First-principles data

When K2CdO2 (space group Pbcn, orthorhombic) is calculated with r2SCAN meta-GGA, the volume of the conventional unit cell is 381.4 Å³, the number of formula units Z is 4 and the volume per atom is 19.07 Å³. When MgHf3S6 (space group C2/m, monoclinic) is calculated with DFT (PBEsol), the conventional cell volume is 399.8 Å³ and the number of atoms in the cell is 20. When NiSi2 (space group Fm-3m, cubic) is calculated with r2SCAN meta-GGA, the volume of the unit cell is 156.1 Å³ and the number of atoms in the cell is 12. When rock-salt CuO is calculated with SevenNet-0 (machine-learned potential), the unit cell volume is 76.08 Å³ and the number of atoms in the cell is 8. We ran HSE06 hybrid DFT on KNa2YBr6 (space group R3) and found that its unit-cell volume (hexagonal axes) is 1019 Å³ and its number of atoms in the cell is 30. When NiHfGe2O7 (space group P1, triclinic) is calculated with r2SCAN meta-GGA, the unit cell volume (Z = 1) is 136.9 Å³. We ran DFT-LDA on MgNbCu2 (space group Fm-3m) and found that its cell volume (16 atoms) is 224.2 Å³ and its volume per atom is 14.01 Å³. We ran MS1 on Lu2PdAg (space group P4/mmm) and found that its cell volume V (Z = 1) is 83.29 Å³. When ordered CsNa1.5Li0.5P (space group Pm, monoclinic) is calculated with DFT-LDA, the conventional cell volume is 223.0 Å³ and the number of atoms in the cell is 8. We ran DFT (PBE) on cubic ReO3 and found that its conventional cell volume (Z = 1) is 53.76 Å³. We ran r²SCAN+SOC on Hg5ZnS2Te4 (space group P3m1) and found that its cell volume V (12 atoms) is 369.0 Å³. When ZnMg3S4 (space group P-43m, cubic) is calculated with HSE06 hybrid DFT, the unit cell volume is 201.2 Å³ and the number of formula units Z is 1.